Calculated properties

Compound; Symmetry; Method; Remark; E_form [eV per atom]
Ba2Zn4Si3Ge; Amm2; r²SCAN; -; -0.37
MgTaN2; R-3m; r²SCAN; -; -1.28
YLuAl2O6; P4/mmm; rSCAN; doubtful: it includes the strain energy of another functional's geometry; -3.55
KScO2; P63/mmc; RPA@r2SCAN; -; -3.06